Computed values

## trigonal CaMg$_2$N$_2$ (P$\bar{3}$m1), interstitial N
r2SCAN with HSE06 band edges results
(−1/−3) charge transition level above the VBM: 3.16 eV

## baddeleyite (ZrO$_2$), complex formed by interstitial O and a Ge substitutional on Zr
HSE results
(−2/−4) charge transition level above the VBM: 4.00 eV
(−2/−4) charge transition level below the CBM: 1.21 eV

## delta-GeS2 (I41/acd), Al on Ge's site
r2SCAN+rVV10 with HSE06 band edges results
remark: further charges may be stable
(0/−1) charge transition level above the VBM: 1.01 eV
(0/−1) charge transition level below the CBM: 2.34 eV

## monoclinic HfO$_2$, complex formed by a N substitutional on O and a Mg substitutional on Hf
PBE0 results
(+2/+1) charge transition level above the VBM: 2.38 eV
(+1/0) charge transition level above the VBM: 2.59 eV
(0/−3) charge transition level above the VBM: 2.96 eV

## monoclinic InNbO$_4$ (C2/m), Nb-on-In antisite
HSE results
remark: further charges may be stable
(+2/+1) charge transition level above the VBM: 3.68 eV
(+2/+1) charge transition level below the CBM: 1.38 eV
(+1/0) charge transition level above the VBM: 4.07 eV
(+1/0) charge transition level below the CBM: 0.98 eV
(0/−1) charge transition level above the VBM: 4.52 eV
(0/−1) charge transition level below the CBM: 0.53 eV

## Bi2MgS4 (C2/m), Bi vacancy, site 4i at 0.35 0 0.14
HSE results
(+1/−1) charge transition level above the VBM: 0.92 eV
(+1/−1) charge transition level below the CBM: 1.41 eV
(−1/−3) charge transition level above the VBM: 1.07 eV
(−1/−3) charge transition level below the CBM: 1.26 eV

## cubic ordered Mg$_{0.25}$Cd$_{0.75}$O (P$\bar{4}$3m), Li substitutional on Cd
r2SCAN with HSE06 band edges results
(0/−1) charge transition level above the VBM: 0.61 eV
(0/−1) charge transition level below the CBM: 1.22 eV

## SrNH (Pnma), interstitial H
r2SCAN with HSE06 band edges results
remark: further charges may be stable
(+1/−1) charge transition level above the VBM: 2.22 eV
(+1/−1) charge transition level below the CBM: 0.96 eV

## B3 BeSe, F substitutional on Se
HSE results
(+1/0) charge transition level above the VBM: 2.82 eV
(+1/0) charge transition level below the CBM: 0.67 eV
(0/−1) charge transition level above the VBM: 2.98 eV
(0/−1) charge transition level below the CBM: 0.51 eV

## cubic ordered In$_{0.75}$Ga$_{0.25}$P (P$\bar{4}$3m), interstitial In
r2SCAN with HSE06 band edges results
remark: further charges may be stable
(+1/0) charge transition level above the VBM: 1.56 eV
(+1/0) charge transition level below the CBM: 0.01 eV

## CaY2ZrO6 (R3), Al on Zr's site
HSE results
(0/−1) charge transition level above the VBM: 1.23 eV
(0/−1) charge transition level below the CBM: 5.00 eV

## zinc-blende GaAs (F$\bar{4}$3m), interstitial Zn atom
r2SCAN with HSE06 band edges results
(+2/+1) charge transition level above the VBM: 0.82 eV
(+2/+1) charge transition level below the CBM: 0.53 eV
(+1/0) charge transition level above the VBM: 1.09 eV
(+1/0) charge transition level below the CBM: 0.26 eV